{"compound": "Mg5NbO6", "space_group": "#12", "method": "HSE06", "remark": "doubtful: a missing or small moment may come from starting with too little spin, or none", "volume of the conventional unit cell [Å³]": 235.1, "number of formula units Z": 2, "volume per atom [Å³]": 9.796}